Al2Co4MoTa in P4/mmm, -0.75% isotropic strain within the (001) plane / PBEsol+DMFT / Sommerfeld coefficient γ 64.448 mJ/(mol K²)
ZnSc3O in Cmcm / DFT-r2SCAN / distance to the convex hull 31 meV/atom / cohesive energy 4.77 eV per atom / density of states at the Fermi level 0.44 per eV per atom / Sommerfeld parameter γ from the bare DOS at E_F 5.15 mJ/(mol K²) / theoretical density 4.32 g/cc
BaPt3As3 in Pm-3n / DFT-r2SCAN / distance to the convex hull 129 meV/atom / cohesive energy 4.64 eV per atom / density of states at the Fermi level 0.65 per eV per atom / Sommerfeld parameter γ from the bare DOS at E_F 10.78 mJ/(mol K²) / theoretical density 9.63 g/cc / spin-orbit-corrected formation energy per atom -0.660 eV per atom
ZnNi2La2 in Immm / r2SCAN+rVV10, harmonic / maximum phonon frequency (r2SCAN) 185 cm⁻¹ / phonon entropy at 298 K calculated with r2SCAN 219.5 J/(mol K) / r2SCAN most negative phonon frequency (0 if no imaginary modes) 0 cm⁻¹ / RMS displacement of Zn along one axis at 0 K (r2SCAN+rVV10) 0.0463 Å / average vibrational frequency of Zn (r2SCAN) 139 cm⁻¹ / mean force constant of Zn (r2SCAN) 81 N/m